Simulation summary

## orthorhombic Au3Pd2Y in Imm2
HSE06 results
calculated band gap E_g: 0.00 eV

## rhombohedral Pu3AgTl4S8 in R-3m
r2SCAN+rVV10 results
calculated band gap E_g: 0.00 eV